Computed values

| crystal | symmetry | system | functional | remark | result |
|---|---|---|---|---|---|
| NO₂ | P1̄ | - | sX-LDA | - | calculated minimum direct energy gap 4.178 eV |
| Ti₃Ni₄Bi₄ | I4̄2m | temp. 600 K | r2SCAN meta-GGA | - | ω at 50% κph accumulation (100 nm grains) 53 cm⁻¹; ω at 90% κph accumulation (100 nm grains) 108 cm⁻¹ |
| Cu₃Ga₃SiSe₈ | P4̄ | Al substituting for Si (Al_{Si}), defect formation energy minimized over growth conditions | r2SCAN with HSE06 band edges | - | defect formation energy at the valence band maximum (q = 0) 0.60 eV; defect formation energy at the valence band maximum (q = -1) 0.68 eV |
| Cs₄CdZnSn₂ | C2/m | - | r2SCAN shifted to the HSE06 gap | - | refractive index at 589 nm for light polarized along b 2.78; index of refraction at 589 nm for light polarized 10° from the c-axis 3.80; refractive index at 589 nm for light polarized at 11° to a 3.56 |
| CsAgPb₂Br₆ | R3 | - | r2SCAN+rVV10 | - | ΔHf -1.08 eV atom⁻¹ |
| MnAl2O5 | Cc | (100) surface | r2SCAN meta-GGA | may be polar | γ_surf 1.78 J m-2 |
| Rb2Te2 | P-62m | - | r2SCAN+rVV10 and r2SCAN | - | Raman shift of the strongest line 170 cm⁻¹; percent of the area under the Raman spectrum due to the strongest band 67; Raman scattering efficiency S of the strongest mode 13000 ×10⁻⁹ per cm per sr; summed Raman efficiency ΣS_i (all peaks) 19000 ×10⁻⁹ per cm per sr; average electronic contribution to the dielectric constant 4.00 |
| Zn₂Ru₂O₅ | P1 | - | r2SCAN meta-GGA | - | ΔHf -1.23 eV atom⁻¹ |
| Ni₃PdPt₃ | R3̄ | - | r2SCAN meta-GGA | - | Ni-3d N(EF) per eV per Ni atom 1.19; Pd-4d N(EF) per eV per Pd atom 0.70; Pt-5d N(EF) per eV per Pt atom 0.67 |
| RbLiTl₂Te₂ | Pmc2₁ | - | r2SCAN+rVV10 | - | mean energy of the filled tellurium 5s states measured from the valence band edge -9.91 eV; Te 5p PDOS per atom integrated over occupied states 4.8; mean energy of the filled tellurium 5p states measured from the valence band edge -1.25 eV |
| ZnSSe (Se fraction 0.125)/AlGaP (Al fraction 0.75) heterojunction (substrate: AlP(110)) | - | - | HSE06+SOC | - | valence band lineup (ZnS₀.₈₇₅Se₀.₁₂₅ measured from Al₀.₇₅Ga₀.₂₅P) -0.657 eV; calculated band gap Eg of ZnS₀.₈₇₅Se₀.₁₂₅ 3.059 eV; calculated band gap Eg of Al₀.₇₅Ga₀.₂₅P 2.241 eV |
| K2Ge(IO3)6 | R-3 | - | r2SCAN meta-GGA | - | hole eff. mass (ab plane) 8.4 mₑ |
| BaZn(CO₃)₂ | R3̄ | holes | r2SCAN+SOC | The holes are so heavy that they may hop rather than move in bands, which the calculation assumes | highest power factor normalised by the relaxation time at room temperature 18 ×10¹⁰ W/(m K² s); highest power factor normalised by the relaxation time at 600 K 18 ×10¹⁰ W/(m K² s); highest power factor normalised by the relaxation time at 900 K 16 ×10¹⁰ W/(m K² s) |
| C14 TbMg₂ | - | - | r2SCAN meta-GGA | - | lightness in the CIE L*a*b* color space 75; CIELAB red-green coordinate a* 5; CIELAB b* (+ yellow, − blue) -5; C*ab 7 |
| FeGa | R-3m | at 300 K | r2SCAN meta-GGA | metallic, and in good metals electrons carry most of the heat; the lattice part leaves out scattering by electrons, so may be too high | lattice thermal conductivity κL 2.5 W m⁻¹ K⁻¹; lattice thermal conductivity without isotope scattering 2.5 W m⁻¹ K⁻¹; lattice thermal conductivity of a polycrystal with 100 nm grains 2.0 W m⁻¹ K⁻¹; lattice thermal diffusivity 0.86 mm²/s; isochoric heat capacity Cv 2.92 MJ/(m³ K); heat-capacity-weighted anharmonic phonon linewidth as a percentage of frequency 2.0 |
| Sr₃VSi₂O₈ | P3̄m1 | neutral Sr vacancy (Vac_{Sr}) (23-fold site), simulation box of 42 atoms | CAM-B3LYP | doubtful: the run may have ended in a false, metastable or unconverged electronic or spin state | calculated largest spacing between adjacent energy levels near the Fermi level 3.263 eV; calculated energy gap between occupied and unoccupied states 1.591 eV; maximum local spin moment 1.913 μB |
| NiAl | C2/m | - | r2SCAN meta-GGA | - | 450 nm reflectance 39 %; 550 nm reflectance 50 %; 633 nm reflectance 56 %; 650 nm reflectance 57 % |
| Ruddlesden–Popper Nd₂Ti₂O₅S₂ | - | - | r2SCAN meta-GGA | - | ratio of bulk to shear moduli (K/G) 2.17; compressional wave velocity 6.56 km/s; vt 3.51 km/s; vm 3.92 km/s; TD 466 K; κL,min 1.2 W m⁻¹ K⁻¹ |
| hexagonal BN | - | interstitial As (Asᵢ) | HSE06 hybrid DFT | - | trap level Et − Ev (1+/2+) 0.56 eV; trap depth Ec − Et (1+/2+) 4.96 eV; trap level Et − Ev (0/1+) 2.27 eV; trap depth Ec − Et (0/1+) 3.25 eV; trap level Et − Ev (1-/0) 3.15 eV; trap depth Ec − Et (1-/0) 2.37 eV |
| C₆H₁₀F₆N₂Si | P2/c | - | r2SCAN+rVV10 shifted to the HSE06 gap | - | refractive index along the a axis at 589 nm 1.45; index of refraction at 589 nm for light polarized perpendicular to the ab-plane 1.68; refractive index at 589 nm for light polarized along b 1.68 |
| Mg₂Cd₂SSe₂Te | Amm2 | - | HSE06 hybrid DFT | - | calculated band gap Eg 1.96 eV |
| Zn₃(BO₃)(PO₄) | P6̄ | - | r2SCAN meta-GGA | - | avg. Bader vol. (Zn) 9.8 Å³; avg. Bader vol. (B) 1.7 Å³; avg. Bader vol. (P) 2.8 Å³; avg. Bader vol. (O) 14.2 Å³ |
| HfSi2 | P6222 | on the lattice of VSi2 | r2SCAN+rVV10 | - | DOS within ~0.2 eV of EF 0.294 states/eV per atom |
| IrPd₂Sb₃ | Pnma | - | r2SCAN meta-GGA | - | incompressibility 131 GPa |
| BaBPO5 | P3221 | at 300 K | r2SCAN meta-GGA | - | ω at 50% κph accumulation (100 nm grains) 76 cm⁻¹; ω at 90% κph accumulation (100 nm grains) 611 cm⁻¹ |
| YFeB | P4/nmm | - | DFT-LDA | doubtful | lowest zone-center optical phonon frequency (negative if imaginary) 111.6 cm⁻¹ |
| Gd2US5 | Pnma | (100) surface, ending in half a plane of S over U | r2SCAN meta-GGA | - | γ_surf 0.88 J m-2 |
| MnCo | Pm3̄m | - | DFT (PBEsol) | without LO-TO splitting | highest phonon wavenumber at q = 0 (without LO–TO splitting) 274 cm⁻¹ |
| LiAg3Si2O6 | C2/m | - | r2SCAN+rVV10 | - | volume per atom 10.3 Å^3/atom |
| PbSiGe₆C₂ | Imm2 | (1+1) SL | r2SCAN meta-GGA | - | density 6.409 g/cc; avg. NN distance rNN 2.250 angstrom; lattice parameter along the a axis 3.193 angstrom; b-axis lattice constant 21.69 angstrom; cell parameter along the c axis 5.201 angstrom; mean separation ⟨d⟩ between silicon and its 4 closest neighbors 2.779 angstrom |
| In₂PBi | R3m | constrained to the In₂PSb lattice | N12 | doubtful: differences from other cells or methods may come from unequal k-meshes, smearings or other settings; without LO-TO splitting | highest phonon wavenumber at q = 0 (without LO–TO splitting) 328 cm⁻¹ |
| Ba₃Ga₂TiO₈ | P3̄m1 | - | r2SCAN meta-GGA | - | mn* parallel to the (001) plane 3.2 mₑ; me*[001] 15 mₑ |